Simulation summary

Compound; Space group; Theory; Volume of the conventional unit cell (8 atoms) [Å³]
rock-salt VN; Fm-3m; WC; 68.06